Simulation summary

RbMo₃S₃ (space group P6₃/m) was studied in r2SCAN, where its ε_1 at 633 nm equals 13 and its optical dielectric constant (imaginary part, 633 nm) equals 3.2.

Within r2SCAN, ordered Nb₃In₀.₇₅Al₀.₂₅ (space group Pmmm) is found to have an ε_1 at 633 nm of -2.9 and an optical dielectric constant (imaginary part, 633 nm) of 27.

CrHfN₂ (space group I4₁/amd) was studied in r2SCAN, where its ε_1 at 633 nm equals -1.5 and its optical dielectric constant (imaginary part, 633 nm) equals 3.3.

BaZnBiAs (space group I4/mmm) was studied in r2SCAN+rVV10, where its ε_1 at 633 nm equals 3.2 and its optical dielectric constant (imaginary part, 633 nm) equals 4.9.

Within r2SCAN, Sc5ON4 (space group Immm) is found to have an ε_1 at 633 nm of 2.0 and an optical dielectric constant (imaginary part, 633 nm) of 0.49.

Ca₂NiCu (space group R3m) was studied in r2SCAN+rVV10, where its ε_1 at 633 nm equals -3.4 and its optical dielectric constant (imaginary part, 633 nm) equals 9.1.

Mo₄ZnGaC₂ (space group P-6m2) was studied in r2SCAN, where its ε_1 at 633 nm equals 2.7 and its optical dielectric constant (imaginary part, 633 nm) equals 16.

Sc₆Pt₅In (space group Cmmm) was studied in r2SCAN, where its ε_1 at 633 nm equals -4.3 and its optical dielectric constant (imaginary part, 633 nm) equals 7.7.

TaV₅ (space group P6₃/mmc) was studied in r2SCAN, where its ε_1 at 633 nm equals 1.6 and its optical dielectric constant (imaginary part, 633 nm) equals 43.

PtCu6Ag (space group P4/mmm) was studied in r2SCAN, where its ε_1 at 633 nm equals -13 and its optical dielectric constant (imaginary part, 633 nm) equals 14.

LaRhAsN (space group P4/nmm) was studied in r2SCAN, where its ε_1 at 633 nm equals 6.9 and its optical dielectric constant (imaginary part, 633 nm) equals 7.2.

Ba₄Ir₃O₁₀ (space group P2₁/c) was studied in r2SCAN, where its ε_1 at 633 nm equals 3.4 and its optical dielectric constant (imaginary part, 633 nm) equals 0.45.